Simulation summary

Task: estimate the HSE result for the F_i-H_i associate in monoclinic ZrO2 [P21/c] (remark: F_i–H_i can rearrange into a lower defect; F_i can rearrange into a lower defect).
Answer: binding energy (EF = Ev + Eg/2, positive if bound) 0.65 eV and binding energy (n-type limit, EF = Ec, positive if bound) -0.07 eV